DFT results

According to an estimate of Ce³⁺'s light (r2SCAN+U ΔSCF and a learned potential's force constants, scaled to measurement), calcite (CaCO<sub>3</sub>) has an estimated energy of Ce³⁺'s 5d-4f emission of 3.58 eV.
At the an estimate of Ce³⁺'s light (r2SCAN+U ΔSCF and a learned potential's force constants, scaled to measurement) level, Sr<sub>4</sub>Al<sub>6</sub>O<sub>13</sub> in #217 shows an estimated energy of Ce³⁺'s 5d-4f emission of 3.04 eV.